Computed values

Task: estimate the DFT (PBEsol) result for Y<sub>3</sub>Zr<sub>2</sub>N<sub>4</sub> (C2/m, monoclinic).
Answer: phonon contribution to the resistivity at T = 300 K along the best-conducting axis 36.22 μΩ·cm, resistivity anisotropy ρ<sub>max</sub>/ρ<sub>min</sub> 1.64, phonon contribution to the electrical resistivity at 77 K (Ziman formula) 3.53 μΩ·cm, temperature coefficient of the phonon-limited resistivity at 300 K 0.438 % per K, τ<sub>Drude</sub>(300 K) 13.0 fs and PBEsol plasma energy 2.88 eV

Task: estimate the DFT (PBEsol) result for Ni6Zn (R-3).
Answer: phonon contribution to the resistivity at T = 300 K along the best-conducting axis 3.81 μΩ·cm, mean current spin polarization ⟨P⟩ (e-ph scattering only) 89 %, magnitude of the average transport spin polarization (electron–phonon scattering only) 89 % and phonon-limited current spin polarization P, maximized over direction 90 %

Task: estimate the DFT (r2SCAN) result for Ho<sub>3</sub>Cu<sub>4</sub>Sn<sub>4</sub> (C2/m, monoclinic).
Answer: phonon contribution to the resistivity at T = 300 K along the best-conducting axis 14.86 μΩ·cm